Simulation summary

According to r2SCAN, BaCO3 in Pmmn has a number of electrons in occupied 5p states per Ba atom of 6.0, an occupied Ba 5p band center relative to the valence band maximum of -10.98 eV, a number of electrons in occupied 2p states per C atom of 1.4, an occupied C 2p band center relative to the valence band maximum of -5.86 eV, a number of electrons in occupied 2p states per O atom of 4.9 and an occupied O 2p band center relative to the valence band maximum of -3.03 eV.

According to r2SCAN, La2MnAlS6 in P21/c has a number of electrons in occupied 3p states per S atom of 4.7 and an occupied S 3p band center relative to the valence band maximum of -2.27 eV.